Computed values

* huntite-type neodymium gallium borate: r²SCAN shifted to the HSE06 gap refractive index n (λ → ∞) 1.78, ε∞ 3.17, real refractive index (589 nm) 1.80, long-wavelength birefringence 0.062, birefringence Δn at 589 nm 0.064, Abbe number Vd 66
* C₁₂H₈FN₃ (P1̄, triclinic): r²SCAN+rVV10 shifted to the HSE06 gap refractive index n (λ → ∞) 1.93, ε∞ 3.71, real refractive index (589 nm) 2.03, long-wavelength birefringence 0.692, birefringence Δn at 589 nm 0.841, Abbe number Vd 10
* MnTl₃Cl₅ (I4/mcm, tetragonal): r²SCAN+U+rVV10 shifted to the HSE06 gap refractive index n (λ → ∞) 2.05, ε∞ 4.19, real refractive index (589 nm) 2.12, long-wavelength birefringence 0.048, birefringence Δn at 589 nm 0.059, Abbe number Vd 20
* PdSe₄S₂Br₂ (P1̄, triclinic): r²SCAN+rVV10 shifted to the HSE06 gap refractive index n (λ → ∞) 2.66, ε∞ 7.07, real refractive index (589 nm) 3.08, long-wavelength birefringence 0.649, birefringence Δn at 589 nm 1.007, E_onset (direct absorption, α = 1/μm) 1.99 eV
* BaAs₂S₄ (P2₁/c, monoclinic): r²SCAN+rVV10 shifted to the HSE06 gap refractive index n (λ → ∞) 2.68, ε∞ 7.17, real refractive index (589 nm) 2.95, long-wavelength birefringence 0.105, birefringence Δn at 589 nm 0.153, E_onset (direct absorption, α = 1/μm) 2.50 eV
* C₁₀H₁₂Br₄O (P2₁, monoclinic): r²SCAN+rVV10 shifted to the HSE06 gap refractive index n (λ → ∞) 1.76, ε∞ 3.11, real refractive index (589 nm) 1.79, long-wavelength birefringence 0.132, birefringence Δn at 589 nm 0.148, Abbe number Vd 36
* tribarium tungstate (Ba₃WO₆) (P2₁/c, monoclinic): r²SCAN shifted to the HSE06 gap refractive index n (λ → ∞) 2.03, ε∞ 4.13, real refractive index (589 nm) 2.08, long-wavelength birefringence 0.016, birefringence Δn at 589 nm 0.017, Abbe number Vd 27
* ScNiAg₂F₇ (Imm2, orthorhombic): r²SCAN+U shifted to the HSE06 gap refractive index n (λ → ∞) 1.59, ε∞ 2.52, real refractive index (589 nm) 1.60, long-wavelength birefringence 0.011, birefringence Δn at 589 nm 0.011, Abbe number Vd 58
* MoCoKS₃ (P2₁/m, monoclinic): r²SCAN shifted to the HSE06 gap refractive index n (λ → ∞) 2.76, ε∞ 7.62, real refractive index (589 nm) 3.58, long-wavelength birefringence 0.731, birefringence Δn at 589 nm 1.786, E_onset (direct absorption, α = 1/μm) 1.65 eV
* Na₃FeSiO₇C (P2₁/m, monoclinic): r²SCAN+U shifted to the HSE06 gap refractive index n (λ → ∞) 1.67, ε∞ 2.78, real refractive index (589 nm) 1.70, long-wavelength birefringence 0.059, birefringence Δn at 589 nm 0.059, Abbe number Vd 28
* La₃PbO₆ (R3̄, rhombohedral): r²SCAN shifted to the HSE06 gap refractive index n (λ → ∞) 2.06, ε∞ 4.25, real refractive index (589 nm) 2.13, long-wavelength birefringence 0.014, birefringence Δn at 589 nm 0.022, Abbe number Vd 21
* TaNb3Se8 (Pm): r²SCAN+rVV10 shifted to the HSE06 gap refractive index n (λ → ∞) 4.35, ε∞ 19.0, real refractive index (589 nm) 3.08, long-wavelength birefringence 1.277, birefringence Δn at 589 nm 0.588, E_onset (direct absorption, α = 1/μm) 0.70 eV